Simulation summary

Crystal & Space group & Method & Result \\
\hline
FeRu2V3 & Cmmm & r2SCAN & number of electrons in occupied 3d states per V atom 3.8; normalized first moment of the occupied V 3d projected density of states about E_F -2.53 eV; number of electrons in occupied 3d states per Fe atom 6.7; normalized first moment of the occupied Fe 3d projected density of states about E_F -2.59 eV; number of electrons in occupied 4d states per Ru atom 7.3; normalized first moment of the occupied Ru 4d projected density of states about E_F -3.60 eV \\
Re2O5(SO4)2 & Pba2 & r2SCAN+rVV10 & number of electrons in occupied 5d states per Re atom 3.9; occupied Re 5d band centre relative to the VBM -4.75 eV; number of electrons in occupied 3p states per S atom 1.2; occupied S 3p band centre relative to the VBM -6.00 eV; number of electrons in occupied 2p states per O atom 4.7; occupied O 2p band centre relative to the VBM -2.73 eV \\
BaFeCr2O8 & P-1 & r2SCAN+U & number of electrons in occupied 5p states per Ba atom 5.9; occupied Ba 5p band centre relative to the VBM -12.16 eV; number of electrons in occupied 3d states per Fe atom 6.0; occupied Fe 3d band centre relative to the VBM -3.87 eV; number of electrons in occupied 3d states per Cr atom 3.9; occupied Cr 3d band centre relative to the VBM -5.51 eV \\
TiW3 & Immm & r2SCAN & number of electrons in occupied 3d states per Ti atom 2.9; normalized first moment of the occupied Ti 3d projected density of states about E_F -1.69 eV; number of electrons in occupied 5d states per W atom 5.0; normalized first moment of the occupied W 5d projected density of states about E_F -2.39 eV \\
Ga3GeLa4 & Pmm2 & r2SCAN & number of electrons in occupied 4p states per Ga atom 2.2; normalized first moment of the occupied Ga 4p projected density of states about E_F -1.56 eV; number of electrons in occupied 4s states per Ge atom 1.3; normalized first moment of the occupied Ge 4s projected density of states about E_F -8.22 eV; number of electrons in occupied 4p states per Ge atom 2.9; normalized first moment of the occupied Ge 4p projected density of states about E_F -2.09 eV \\
N4RbReTh & P21/m & r2SCAN & number of electrons in occupied 4p states per Rb atom 6.0; occupied Rb 4p band centre relative to the VBM -9.99 eV; number of electrons in occupied 6d states per Th atom 1.6; occupied Th 6d band centre relative to the VBM -2.57 eV; number of electrons in occupied 5f states per Th atom 0.6; occupied Th 5f band centre relative to the VBM -1.28 eV \\
HfMnTa & Imma & r2SCAN & number of electrons in occupied 5d states per Hf atom 3.0; normalized first moment of the occupied Hf 5d projected density of states about E_F -1.62 eV; number of electrons in occupied 5d states per Ta atom 4.1; normalized first moment of the occupied Ta 5d projected density of states about E_F -1.97 eV; number of electrons in occupied 3d states per Mn atom 5.8; normalized first moment of the occupied Mn 3d projected density of states about E_F -1.76 eV \\
In3Pd2ScTi2 & Amm2 & r2SCAN & number of electrons in occupied 5s states per In atom 1.1; normalized first moment of the occupied In 5s projected density of states about E_F -5.90 eV; number of electrons in occupied 5p states per In atom 2.4; normalized first moment of the occupied In 5p projected density of states about E_F -2.89 eV \\
Cl5Cs2FGe & I4mm & r2SCAN+rVV10 & number of electrons in occupied 3p states per Cl atom 5.5; occupied Cl 3p band centre relative to the VBM -1.34 eV; number of electrons in occupied 2p states per F atom 5.6; occupied F 2p band centre relative to the VBM -3.17 eV \\
Ca2Pd3Sb4Ti & P-4m2 & r2SCAN & number of electrons in occupied 3d states per Ti atom 2.9; normalized first moment of the occupied Ti 3d projected density of states about E_F -1.64 eV; number of electrons in occupied 4d states per Pd atom 9.5; normalized first moment of the occupied Pd 4d projected density of states about E_F -3.36 eV; number of electrons in occupied 5s states per Sb atom 1.7; normalized first moment of the occupied Sb 5s projected density of states about E_F -9.83 eV \\
CuCm2(SO4)2(TeO3)2 & P-1 & r2SCAN+U & number of electrons in occupied 5s states per Te atom 1.4; occupied Te 5s band centre relative to the VBM -8.06 eV; number of electrons in occupied 5p states per Te atom 1.9; occupied Te 5p band centre relative to the VBM -4.09 eV; number of electrons in occupied 3p states per S atom 1.2; occupied S 3p band centre relative to the VBM -6.61 eV \\
BrLa3N2 & P63/mmc & r2SCAN & number of electrons in occupied 4p states per Br atom 5.3; normalized first moment of the occupied Br 4p projected density of states about E_F -6.28 eV \\